DFT results

formula	space group	case	method	remark	result
CSi3	C2/m	-	DFT (PBEsol)	-	min. optical phonon freq. at Γ (imag. as negative) 104.9 cm^-1
FeNi2Rh intermetallic	#139	-	DFT (r2SCAN)	-	average QTAIM charge of Fe 0.60 e; average QTAIM charge of Ni -0.05 e; average QTAIM charge of Rh -0.50 e
strontium calcium palladium arsenide (SrCaPd5As2)	#123	-	DFT (r2SCAN)	-	average volume per atom 19 Å³/atom
lutetium osmium silicide (Lu3Os4Si13)	#223	189Os nuclear gamma resonance (NGR) spectrum	DFT (r2SCAN)	-	Os isomer shift relative to a ¹⁸⁹Ir source -0.37 mm/s
FePd15Sn4 intermetallic	#123	-	DFT (r2SCAN)	-	average volume per atom 16 Å³/atom
CdI2 on HfS3	-	-	r²SCAN+rVV10 with HSE06 band edges	this method failed a lab check: barrier for holes	valence band offset (HfS3 relative to CdI2) 0.0883 eV
barium cobalt germanide (BaCoGe)	#129	-	r²SCAN+rVV10	-	D_calc 5.36 g/cc
C12H12Cl2CuN4O10	P-1	-	r²SCAN+rVV10	-	NN N–H separation 1.02 angstrom; NN C–H separation 1.08 angstrom; NN C–O separation 1.26 angstrom; NN C–N separation 1.31 angstrom; NN O–Cl separation 1.44 angstrom; NN Cu–O separation 1.93 angstrom